First-principles data

formula; space group; case; method; remark; result
Ni4AlSi; Pmc21; -; r²SCAN; -; "450 nm reflectance 46 %; 550 nm reflectance 56 %; 633 nm reflectance 60 %; 650 nm reflectance 61 %"
Cu(IO3)2·2H2O; P2_1/c, #14; -; r2SCAN+rVV10; -; "I quadrupolar coupling constant CQ (absolute value) 916 MHz; highest nuclear quadrupole resonance frequency of iodine 274 MHz"
Pt3Rh/a-HfO2 stack; -; -; r2SCAN with HSE06 band edges; "a learned potential made the glass; doubtful"; ΦBp 2.813 eV
CdSeS; P2_13, #198; temperature: 600, bands: hse06, carriers: holes, doping: 19; perturbation theory (r2SCAN); -; electronic contribution to the dielectric constant as entered in AMSET 7.7
In2Ga4AlP7; Imm2, #44; uniaxially strained by +2% along [100], zero transverse strain; GFN1-xTB (tight binding); -; "strain energy Es 3.429 meV per atom; longitudinal stress in uniaxial tension (+) or compression (−) 2.342 GPa"
TiFe6Ga; Cmmm, #65; -; r²SCAN; -; cell volume per atom 12 Å³/atom
LaFeRuP2; I-4m2, #119; -; r²SCAN; The state that began with all its spins parallel has lost its moments, and lies 4.4 meV per spin above this order in r2SCAN, which is far less than parallel spins do in the model. So its spins don't follow the model, and none of these values can be relied on; mean atomic spin moment of iron including its induced spin density 0.81 μB
C12H8N2O4S2; C2/c, #15; -; r2SCAN+rVV10; -; "average partial charge on carbon by Bader partitioning 0.02 e; average partial charge on hydrogen by Bader partitioning 0.11 e; average partial charge on oxygen by Bader partitioning -0.50 e; average partial charge on nitrogen by Bader partitioning 0.34 e; average partial charge on sulfur by Bader partitioning 0.11 e"